DFT results

1. CuHfN$_{2}$ (P3m1): DFT-LDA cell volume per atom 11.2 A^3/atom
2. KSi$_{2}$P$_{3}$ (C2/c), interstitial silicon (Si$_{\mathrm{i}}$), in the growth limit that most favours this defect: r2SCAN with HSE06 band edges charge-state +2 formation energy (E$_{F}$ at the VB maximum) 0.77 eV, charge-state +1 formation energy (E$_{F}$ at the VB maximum) 1.89 eV, charge-state 0 formation energy (E$_{F}$ at the VB maximum) 3.17 eV
3. Y2Pd2O7 (Fd-3m), at 600 K: r²SCAN phonon frequency at which cumulative κ$_{lat}$ reaches 50% of the total 61 cm⁻¹, phonon frequency at which cumulative κ$_{lat}$ reaches 90% of the total 182 cm⁻¹
4. Pt$_{2}$ZrO$_{6}$ (P$\bar{3}$1m): r²SCAN hole effective mass m$_{h}$* in the (001) plane 4.4 m_e, hole effective mass along [001] 2.7 m_e
5. YTeS (Immm): r2SCAN+rVV10 mean net atomic charge of Y from Bader analysis 1.96 e, mean net atomic charge of Te from Bader analysis -0.63 e, mean net atomic charge of S from Bader analysis -1.34 e
6. La$_{4}$Ru$_{2}$Ag (P1): r²SCAN formation energy -0.24 eV per atom
7. KYP2O7 (Cmcm), electrons: HSE06 + spin-orbit coupling highest power factor normalised by the relaxation time at 300 K 3.0 ×10¹⁰ W/(m K² s), highest power factor normalised by the relaxation time at 900 K 15 ×10¹⁰ W/(m K² s)
8. Ba3Pt2InO9 (P63/mmc): HSE largest absolute integrated magnetization in any Pt atomic sphere 0.16 Bohr magnetons